Computed values

MgVO(PO4) (No. 2) by r2SCAN+U → elastic stiffness C45 9.9 GPa, elastic stiffness C46 18.4 GPa, elastic stiffness C56 21.9 GPa
Zr3TiAs2P2 (No. 156) by r²SCAN → elastic stiffness C11 211 GPa, elastic stiffness C12 86.7 GPa, elastic stiffness C13 94.5 GPa, elastic stiffness C33 244 GPa, elastic stiffness C44 123 GPa, elastic stiffness C14 3.8 GPa
BaSr2SnO (No. 123) by r2SCAN+rVV10 → elastic stiffness C11 88.6 GPa, elastic stiffness C12 31.9 GPa, elastic stiffness C13 21.1 GPa, elastic stiffness C33 101 GPa, elastic stiffness C44 32.1 GPa, elastic stiffness C66 48.7 GPa
Co3Zn2 (No. 166) by r²SCAN → elastic stiffness C11 300 GPa, elastic stiffness C12 109 GPa, elastic stiffness C13 89.6 GPa, elastic stiffness C33 285 GPa, elastic stiffness C44 53.4 GPa, elastic stiffness C14 -36.8 GPa
Y3Si5 (No. 43) by r²SCAN → elastic stiffness C44 67.0 GPa, elastic stiffness C55 66.2 GPa, elastic stiffness C66 41.1 GPa
CaGeP (No. 129) by r²SCAN → elastic stiffness C11 86.7 GPa, elastic stiffness C12 53.0 GPa, elastic stiffness C13 15.1 GPa, elastic stiffness C33 137 GPa, elastic stiffness C44 12.8 GPa, elastic stiffness C66 52.6 GPa
TaRh2Zn (I4/mmm) by r²SCAN → elastic stiffness C11 309 GPa, elastic stiffness C12 188 GPa, elastic stiffness C13 206 GPa, elastic stiffness C33 329 GPa, elastic stiffness C44 122 GPa, elastic stiffness C66 150 GPa
Y4Ni3Ge (No. 25) by r²SCAN → elastic stiffness C11 110 GPa, elastic stiffness C12 66.2 GPa, elastic stiffness C13 63.8 GPa, elastic stiffness C22 114 GPa, elastic stiffness C23 72.4 GPa, elastic stiffness C33 95.4 GPa
Mg14ZnAl (Amm2) by r²SCAN → elastic stiffness C44 22.9 GPa, elastic stiffness C55 19.8 GPa, elastic stiffness C66 21.6 GPa
InIr2O6 (No. 11) by r²SCAN → elastic stiffness C11 215 GPa, elastic stiffness C12 154 GPa, elastic stiffness C13 143 GPa, elastic stiffness C22 331 GPa, elastic stiffness C23 179 GPa, elastic stiffness C33 331 GPa
Cu2ZrSn (No. 194) by r²SCAN → elastic stiffness C11 209 GPa, elastic stiffness C12 127 GPa, elastic stiffness C13 76.8 GPa, elastic stiffness C33 183 GPa, elastic stiffness C44 68.2 GPa
Rb2NaTlF6 (No. 225) by r²SCAN → elastic stiffness C11 83.3 GPa, elastic stiffness C12 21.9 GPa, elastic stiffness C44 17.9 GPa